Calculated properties

* FeNi2 (Pnma, orthorhombic): DFT (r2SCAN) unscreened plasma frequency 5.98 eV, rms electron group velocity at EF 5.27 ×10⁵ m/s, bulk resistivity × electron mean free path 10.5 ×10⁻¹⁶ Ω m², minimum unscreened plasma frequency 5.93 eV, largest principal plasma frequency 6.06 eV, product of resistivity and electron mean free path along the most favourable axis 9.53 ×10⁻¹⁶ Ω m²